| Crystal | Space group | Case | Functional | Remark | Result |
|---|---|---|---|---|---|
| SiS2 (silicon disulfide) | P21/c | F_S center, atomic position 4e: 0.25, 0.14, 0.49 | DD-RSH-CAM | - | transition level ε(+/0) measured from the VBM 2.66 eV; donor ionization energy (+/0) 2.29 eV; acceptor ionization energy (0/−) 3.14 eV; transition level ε(0/−) measured down from the CBM 1.81 eV |
| glassy O-Al-Hf (25 at.% Al and 12.5 at.% Hf, balance O) | - | Zr_Hf center, averaged over sites | HSE06 | this method failed its lab check; a learned potential made the glass | acceptor ionization energy (0/−) 5.30 eV; transition level ε(0/−) measured down from the CBM 0.43 eV |
| Zn3O(SO4)2 (zinc oxysulfate) | P21/m | Zn_i center | r²SCAN with HSE06 band edges | further charges may be stable | transition level ε(2+/0) measured from the VBM 3.50 eV; transition level ε(2+/0) measured down from the CBM 2.12 eV |
| Zr3GeO8 | I-42m | H_i center | HSE06 | - | transition level ε(+/−) measured from the VBM 4.29 eV; transition level ε(+/−) measured down from the CBM 1.44 eV |
| fergusonite yttrium tantalate | C2/c | Y_i center | HSE06 | further charges may be stable | transition level ε(3+/2+) measured from the VBM 3.80 eV; transition level ε(3+/2+) measured down from the CBM 1.91 eV; transition level ε(2+/+) measured from the VBM 4.20 eV; transition level ε(2+/+) measured down from the CBM 1.52 eV |
| Rb2AgAs3Se6 | P21/c | As on Ag's site | HSE06 | further charges may be stable | transition level ε(2+/0) measured from the VBM 0.70 eV; transition level ε(2+/0) measured down from the CBM 1.44 eV |
| Mo2O4(P2O7) | Pnma | O vacancy, site 4c at 0.05 0.25 0.08 | DD-RSH-CAM | further charges may be stable | transition level ε(2+/+) measured from the VBM 2.74 eV; transition level ε(2+/+) measured down from the CBM 3.50 eV |
| Mg2GeO4 | Imma | O vacancy, site 8i at 0.22 0.25 0.0 | DD-RSH-CAM | - | transition level ε(2+/+) measured from the VBM 4.84 eV; transition level ε(2+/+) measured down from the CBM 2.07 eV; transition level ε(+/0) measured from the VBM 4.89 eV; donor ionization energy (+/0) 2.03 eV; acceptor ionization energy (0/−) 6.63 eV; transition level ε(0/−) measured down from the CBM 0.28 eV |